r2SCAN run on GaPt4MgSc2 (R-3m) finished: DOS at the Fermi level = 0.42 per eV per atom
r2SCAN run on Co2FeZr (R-3m) finished: DOS at the Fermi level = 0.99 per eV per atom
r2SCAN run on Y3Fe2Ge7 (Cmmm) finished: DOS at the Fermi level = 0.49 per eV per atom
r2SCAN run on Al2Ir2Co3Ti (P-4m2) finished: DOS at the Fermi level = 0.28 per eV per atom
r2SCAN run on Sc3BiN2 (P6_3/mmc) finished: DOS at the Fermi level = 0.39 per eV per atom
r2SCAN run on Sn4Ag2Sr3 (C2/m) finished: DOS at the Fermi level = 0.54 per eV per atom
r2SCAN run on PdPt4Zn5 (P4/mmm) finished: DOS at the Fermi level = 0.20 per eV per atom